formula	space group	case	method	result
ZrKO3	C2/m	-	HSE	frequency of the lowest Γ-point optical mode (negative values denote imaginary frequencies) 95.83 cm-1
Pb3SnTe4	Pm-3m	electrons	HSE06 + spin-orbit coupling	Seebeck coefficient at 300 K and a carrier concentration of 1e+18 cm⁻³ -3 μV K⁻¹; Seebeck coefficient at 300 K and a carrier concentration of 1e+19 cm⁻³ -61 μV K⁻¹; Seebeck coefficient at 300 K and a carrier concentration of 1e+20 cm⁻³ -46 μV K⁻¹
GaSc3S2	Immm	-	r²SCAN	distance between the nearest scandium and sulfur atoms 2.60 Å; distance between the nearest scandium and gallium atoms 2.67 Å
Pt7ZrSr2Ge3	I-4m2	-	r²SCAN	strontium electric field gradient (Vzz) -3.43 ×10²¹ V/m²; strontium electric field gradient (EFG) asymmetry parameter 0.00; abs(CQ) for Sr 25.3 MHz; max. NQR freq. (Sr) 4.21 MHz; zirconium electric field gradient (Vzz) -0.77 ×10²¹ V/m²; zirconium electric field gradient (EFG) asymmetry parameter 0.00
perovskite MgNaH3	-	-	r²SCAN	abs(CQ) for Mg 0.513 MHz; max. NQR freq. (Mg) 0.147 MHz
BiAgBa2O6	Fm-3m	-	r²SCAN	density of states at the Fermi level with spin-orbit coupling 0.26 per eV per atom
B20 RhGe	P213	-	r²SCAN	incompressibility 96 GPa
Sc5TiCo6	Cmmm	-	r²SCAN	magnetic moment 0.15 μB per atom